## monoclinic potassium lanthanum plutonium sulfide (K2LaPuS4) (P2/m)
r2SCAN+rVV10 results
net moment per formula unit: 5.00 μB

## cubic Fe3Pt intermetallic (Pm-3n)
r²SCAN results
net moment per formula unit: 9.30 μB

## orthorhombic cesium samarium antimonide (Cs3SmSb2) (Ibam)
r2SCAN+rVV10 results
remark: 4f moments left out
net moment per formula unit: 0.00 μB

## Ca2C (Fm-3m)
r2SCAN+rVV10 results
net moment per formula unit: 0.00 μB

## triclinic Ti(SCN)2Cl2 (P-1)
r2SCAN+D4 results
net moment per formula unit: 0.00 μB

## BaNiO2 (Ima2)
r2SCAN+U results
net moment per formula unit: 0.00 μB

## trigonal Mn2HgSeTe2 (P3m1)
PW91 results
remark: not the ground state
net moment per formula unit: 9.87 μB

## Ba2BrF3 (P-3m1)
r2SCAN+rVV10 results
net moment per formula unit: 0.00 μB

## In2GaAlAs4 (R3m)
r2SCAN+rVV10 results
net moment per formula unit: 0.00 μB

## Li2IrCl6 (R-3)
PBEsol+SOC results
net moment per formula unit: 0.24 μB

## TiSCl (P-3m1)
rev-vdW-DF2 results
remark: the magnetic order is undecided
net moment per formula unit: 0.85 μB

## monoclinic Sc2V2As3PO16 (Cm)
GGA-PBEsol results
remark: another spin order may be lower
net moment per formula unit: 4.00 μB